Computed values

According to DFT-r2SCAN, PbCd5Te2S4 in P1 has a volume of 30 Å³ per atom.
At the r2SCAN+rVV10 level, Ag6Cu6Sb4TeSe12 in I-43m shows a volume of 25 Å³ per atom.